formula & symmetry & method & unit cell volume [Å³] & number of formula units Z & volume per atom [Å³] \\
\hline
HgZn7Se8 & P3m1 & PET-MAD-S 1.6 (machine-learned potential) & 376.6 & 1 & 23.54 \\